DFT results

Within r2SCAN, ZnSnGePAs (P1, #1) is found to have a shear modulus (Hill average) of 40.74 GPa, a Young's modulus (Hill average) of 100.8 GPa, a Poisson's ratio (Hill average) of 0.237, a longitudinal speed of sound in a polycrystal of 4.645 km/s and a transverse speed of sound in a polycrystal of 2.726 km/s.
Within SevenNet-0+D3(BJ) (machine-learned potential), Lu2Ti2O7 (C2/m, #12) is found to have a shear modulus (Hill average) of 39.19 GPa, a Young's modulus (Hill average) of 106.7 GPa, a Poisson's ratio (Hill average) of 0.361, a longitudinal speed of sound in a polycrystal of 5.491 km/s, a transverse speed of sound in a polycrystal of 2.562 km/s and an elastic Debye temperature of 355.5 K.
Sr3GeS (Pm-3m, #221) was studied in BEEF-vdW, where its shear modulus (Hill average) equals 19.98 GPa, its Young's modulus (Hill average) equals 48.81 GPa, its elastic constant C11 equals 77.96 GPa, its elastic constant C12 equals 4.89 GPa, its elastic constant C44 equals 13.01 GPa and its Poisson's ratio (Hill average) equals 0.222.
Ti3Mo5 (Im-3m, #229) was studied in PET-OMat-S (machine-learned potential), where its shear modulus (Hill average) equals 13.12 GPa, its Young's modulus (Hill average) equals 38.46 GPa, its elastic constant C11 equals 250.8 GPa, its elastic constant C12 equals 154.0 GPa, its elastic constant C44 equals 3.13 GPa and its Poisson's ratio (Hill average) equals 0.466.
BeNa2SiTeSe3 (P1) was studied in PET-MAD-S 1.6 (machine-learned potential), where its shear modulus (Hill average) equals 14.02 GPa, its Young's modulus (Hill average) equals 36.69 GPa, its Poisson's ratio (Hill average) equals 0.309, its longitudinal speed of sound in a polycrystal equals 3.690 km/s, its transverse speed of sound in a polycrystal equals 1.941 km/s and its elastic Debye temperature equals 221.1 K.